Calculated properties

RbNaCeF6 (P-31c, trigonal) by DFT-r2SCAN -> average QTAIM atomic volume of Rb 28.0 Å^3, average QTAIM atomic volume of Na 8.3 Å^3, average QTAIM atomic volume of Ce 16.0 Å^3, average QTAIM atomic volume of F 19.0 Å^3
SAt2O6 (C2/c) by r²SCAN+rVV10 -> average QTAIM atomic volume of S 3.5 Å^3, average QTAIM atomic volume of At 26.1 Å^3, average QTAIM atomic volume of O 15.7 Å^3
U2MnCo3Si4 (P-4m2, tetragonal) by DFT-r2SCAN -> average QTAIM atomic volume of U 19.1 Å^3, average QTAIM atomic volume of Mn 12.3 Å^3, average QTAIM atomic volume of Co 13.7 Å^3, average QTAIM atomic volume of Si 14.1 Å^3
Ca2Pd5Zn2Ga (P4/mbm, tetragonal) by DFT-r2SCAN -> average QTAIM atomic volume of Ca 12.8 Å^3, average QTAIM atomic volume of Pd 20.9 Å^3, average QTAIM atomic volume of Zn 12.9 Å^3, average QTAIM atomic volume of Ga 15.1 Å^3
K2AtBr (R-3m, rhombohedral) by r²SCAN+rVV10 -> average QTAIM atomic volume of K 22.8 Å^3, average QTAIM atomic volume of At 65.3 Å^3, average QTAIM atomic volume of Br 50.0 Å^3
BaCoSn3 (I4mm, tetragonal) by DFT-r2SCAN -> average QTAIM atomic volume of Ba 26.2 Å^3, average QTAIM atomic volume of Co 17.4 Å^3, average QTAIM atomic volume of Sn 27.8 Å^3
ScZr2Zn9 (R-3m, rhombohedral) by DFT-r2SCAN -> average QTAIM atomic volume of Sc 13.1 Å^3, average QTAIM atomic volume of Zr 16.6 Å^3, average QTAIM atomic volume of Zn 16.3 Å^3
SrCaZnSbAs (Cmc21, orthorhombic) by r²SCAN+rVV10 -> average QTAIM atomic volume of Sr 21.1 Å^3, average QTAIM atomic volume of Ca 13.8 Å^3, average QTAIM atomic volume of Zn 17.5 Å^3, average QTAIM atomic volume of Sb 46.3 Å^3, average QTAIM atomic volume of As 35.3 Å^3